DFT results

Compound  Symmetry  Case  Functional  Longest Bi–X distance (X = first-shell neighbor) [angstrom]  Average transverse strain [%]
monoclinic BiSbSeTe2  No. 10  -1.5% uniaxial strain along [010]  r2SCAN+D3(BJ)  3.052  0.477